First-principles data

With r2SCAN, we obtain for MnHfBr6 (R-3) a m<sub>e</sub>* of 1.07 m₀.
Calculations on CrNb<sub>4</sub>S<sub>16</sub>Ta<sub>18</sub>W (Pm) with r2SCAN+rVV10 (remark: the magnetic order is undecided) yield a magnetization M of 0.0 Bohr magnetons per atom.